r²SCAN gives AuCu3-type LuPt₃ a r2SCAN electron-phonon resistivity at 300 K in the lowest-resistivity direction of 15.34 uOhm cm. r²SCAN predicts that Ac₃InN (Pm3̄m) has a r2SCAN electron-phonon resistivity at 300 K in the lowest-resistivity direction of 40.46 uOhm cm, a resistivity anisotropy ρ_max/ρ_min (r2SCAN) of 1, a r2SCAN electron-phonon resistivity at 77 K in the Ziman approximation of 7.38 uOhm cm, a phonon-limited (1/ρ)(dρ/dT) at T = 300 K from r2SCAN of 0.36 % per K, an electron transport lifetime τtr at 300 K (Drude model, r2SCAN) of 12.5 fs and a ħω_p (r²SCAN) of 3.12 eV. r²SCAN predicts that CaW₂Al₄ (I4/mmm) has a r2SCAN electron-phonon resistivity at 300 K in the lowest-resistivity direction of 16.90 uOhm cm.